Formula  Space group  System  Functional  Result
ScPd2Ga4  #166  -  DFT-r2SCAN  calculated VBM–CBM gap 0.00 eV
FeSi2  #225  [110]–[001] shear strain: +3%  PET-OMat-S (machine-learned potential)  elastic strain energy 2.332 meV/atom; shear stress τ 1.908 GPa
BaVF7  #11  -  DFT-r2SCAN  E_f -3.35 eV atom⁻¹
Rb2KAmCl6  R-3m  -  r2SCAN+rVV10  magnitude of the Am spin magnetic moment with spin-orbit coupling 5.52 Bohr magnetons; total spin magnetic moment with spin-orbit coupling 5.83 μB per formula unit
LaAuAsF  #129  -  DFT-r2SCAN  unsigned quadrupole coupling constant (QCC) of As 98.2 MHz; highest nuclear quadrupole resonance frequency of arsenic 49.1 MHz; principal EFG component Vzz at the F site 0.33 ×10²¹ V/m²; F-site field-gradient asymmetry parameter 0.00
ordered CoGa0.5Al0.5  #123  -  DFT-r2SCAN  reflectance at a wavelength of 450 nm 42 %; reflectance at a wavelength of 550 nm 46 %; reflectance at a wavelength of 633 nm 49 %; reflectance at a wavelength of 650 nm 50 %
SrAg3  Pmmn  -  DFT-HSE06  atomic volume 25.1 Å³/atom
Na6ZnF8  #225  -  DFT-r2SCAN  mean net atomic charge of Na from Bader analysis 0.90 e; mean net atomic charge of Zn from Bader analysis 1.47 e; mean net atomic charge of F from Bader analysis -0.86 e
BaCaAuN  #63  -  DFT-r2SCAN  mean net atomic charge of Ba from Bader analysis 1.31 e; mean net atomic charge of Ca from Bader analysis 1.41 e; mean net atomic charge of Au from Bader analysis -0.79 e; mean net atomic charge of N from Bader analysis -1.92 e
InSe (0001) (P-6m2) with a SrN2O6 (111) overlayer  -  -  r2SCAN+rVV10 with HSE06 band edges  band offset VBM(SrN2O6) − VBM(InSe) -4.22 eV; band offset CBM(SrN2O6) − CBM(InSe) 0.456 eV
Ag4Au7Ga  P-1  -  DFT-r2SCAN  principal EFG component Vzz at the Ga site 16.8 ×10²¹ V/m²; Ga-site field-gradient asymmetry parameter 0.51; unsigned quadrupole coupling constant (QCC) of Ga 69.3 MHz; highest nuclear quadrupole resonance frequency of gallium 36.1 MHz
Y4IrTe  #62  -  DFT-r2SCAN  n(Te 5p) per atom summed over filled states 4.4; Te 5p-band center vs. EF (occupied states) -4.26 eV
La2FePt3Ge4  #115  -  DFT-r2SCAN  closest Pt–Ge contact distance 2.51 Å; closest Fe–Ge contact distance 2.53 Å; closest La–Pt contact distance 3.32 Å
ordered LaGe0.5Si1.5  #25  -  DFT-r2SCAN  n(La 5d) per atom summed over filled states 2.2; La 5d-band center vs. EF (occupied states) -2.52 eV; n(La 4f) per atom summed over filled states 0.2; La 4f-band center vs. EF (occupied states) -1.31 eV; n(Ge 4s) per atom summed over filled states 1.3; Ge 4s-band center vs. EF (occupied states) -8.96 eV
Ba2SnO4 (001) with a Ba2In2O5 (100) overlayer  -  -  r2SCAN+rVV10 with HSE06 band edges  band offset VBM(Ba2In2O5) − VBM(Ba2SnO4) 2.26 eV; band offset CBM(Ba2In2O5) − CBM(Ba2SnO4) 0.0164 eV
Nb2Co2GaBi  #122  hole transport  HSE06 with spin–orbit coupling  thermopower S with 1e+18 carriers/cm³ at 900 K 737 uV/K; thermopower S with 1e+19 carriers/cm³ at 900 K 600 uV/K; thermopower S with 1e+20 carriers/cm³ at 900 K 405 uV/K; thermopower S with 1e+21 carriers/cm³ at 900 K 226 uV/K